| Compound | Space group | Method | Result |
|---|---|---|---|
| Ti<sub>2</sub>Si<sub>2</sub>MoC<sub>5</sub> | P3m1, #156 | GGA-PBEsol | cell volume (10 atoms) 118.3 Å³ |
| In<sub>7</sub>GaP<sub>5</sub>Sb<sub>3</sub> | R3m, #160 | PET-MAD-S 1.6 (machine-learned potential) | cell volume (hexagonal axes) 1354 Å³; number of atoms in the cell 48; volume per atom 28.21 Å³ |
| In<sub>3</sub>Ga<sub>2</sub>As<sub>4</sub>Sb | R3m, #160 | r²SCAN | cell volume (hexagonal axes) 824.0 Å³; number of formula units Z 3; volume per atom 27.47 Å³ |
| AcSCl | R-3m, #166 | r²SCAN | cell volume (hexagonal axes) 533.5 Å³; number of atoms in the cell 18 |
| LiAgO | F-43m, #216 | r²SCAN | cell volume (Z = 4) 152.5 Å³ |
| Bi<sub>2</sub>InTe<sub>3</sub>SeCl | Cm, #8 | GGA-PBEsol | cell volume (16 atoms) 483.8 Å³ |
| CuAgIn<sub>4</sub>As<sub>2</sub>Te<sub>4</sub> | C222, #21 | PET-OMat-S+D3(BJ) (machine-learned potential) | cell volume 732.3 Å³; number of formula units Z 2 |
| Na<sub>2</sub>InGaTe<sub>4</sub> | I-4, #82 | r²SCAN | cell volume (16 atoms) 578.2 Å³ |
| Mg<sub>2</sub>NiW<sub>2</sub>TeO<sub>12</sub> | P2/c, #13 | HSE | cell volume 392.4 Å³; number of formula units Z 2 |
| Li<sub>3</sub>Sb | Pm-3n, #223 | GGA-PBEsol | cell volume (Z = 2) 140.0 Å³ |
| MoCo | Pmma, #51 | r2SCAN+rVV10 | cell volume (Z = 2) 50.17 Å³ |
| BaAgGaF<sub>6</sub> | P312, #149 | r²SCAN | cell volume 152.3 Å³; number of atoms in the cell 9 |
| TaVC<sub>2</sub> | P3m1, #156 | PET-OMat-S (machine-learned potential) | cell volume 151.1 Å³; number of atoms in the cell 12; volume per atom 12.59 Å³ |
| Mg<sub>2</sub>Ni<sub>3</sub>In | R-3m, #166 | DFT-LDA | cell volume (hexagonal axes, Z = 3) 258.8 Å³; volume per atom 14.38 Å³ |
| In<sub>2</sub>Sb<sub>2</sub>TeS<sub>3</sub>Se<sub>2</sub> | Pm, #6 | r2SCAN+D3(BJ) | cell volume (10 atoms) 283.0 Å³ |
| Ga<sub>5</sub>N<sub>2</sub>As<sub>3</sub> | R3m, #160 | PBE0+SOC | cell volume (hexagonal axes, Z = 3) 538.7 Å³ |